Calculated properties

crystal  space group  functional  result
Ti2AlSb3  P-4m2  MACE-MPA-0 (machine-learned potential)  volume of the conventional unit cell 122.7 Å³; number of formula units Z 1
ordered Mg0.2Hg0.4Cd0.4S  Imm2, No. 44  r²SCAN+SOC  volume of the conventional unit cell (20 atoms) 498.9 Å³
HfSSe  C2/m  MACE-MPA-0+D3(BJ) (machine-learned potential)  volume of the conventional unit cell (Z = 4) 272.7 Å³; volume per atom 22.72 Å³
C4H12Cl2CuN20  P4nc  r²SCAN+D3(BJ)  volume of the conventional unit cell 775.0 Å³; number of atoms in the cell 78
Sn2PbSi5  P-42m  TM  volume of the conventional unit cell 202.4 Å³; number of formula units Z 1; volume per atom 25.30 Å³
Mg2SnSe4  I-42m, No. 121  DFT (PBEsol)  volume of the conventional unit cell 394.8 Å³; number of formula units Z 2; volume per atom 28.20 Å³
Y3Rh2Si4  C2/m  DFT (r2SCAN)  volume of the conventional unit cell (Z = 2) 336.4 Å³
Li4SiO4  P-42_1c, No. 114  DFT (r2SCAN)  volume of the conventional unit cell 164.9 Å³; number of atoms in the cell 18
orthorhombic AgAlO2  -  DFT (PBEsol)  volume of the conventional unit cell (16 atoms) 200.9 Å³
K2SrNpO4  P2/m, No. 10  r²SCAN+U  volume of the conventional unit cell (Z = 1) 140.7 Å³
Mo2B3  Cmcm, No. 63  DFT (r2SCAN)  volume of the conventional unit cell (20 atoms) 187.0 Å³
Ta10CoCu  C2/m, No. 12  DFT (PBEsol)  volume of the conventional unit cell 398.2 Å³; number of atoms in the cell 24